| Formula | Symmetry | Functional | Result |
|---|---|---|---|
| stannite CuZn2InS4 | - | r²SCAN+D3(BJ) | cell volume (Z = 2) 320.9 Å³ |
| Mo4Pt5Pd | P4/mmm | PET-MAD-S 1.6 (machine-learned potential) | cell volume (10 atoms) 151.0 Å³; volume per atom 15.10 Å³ |
| orthorhombic Cr2VC2 | Cmcm, no. 63 | PBE | cell volume 185.0 Å³; number of formula units Z 4 |
| monoclinic Rb2MgZn2Sn2S8 | C2, no. 5 | r2SCAN | cell volume (Z = 2) 743.7 Å³ |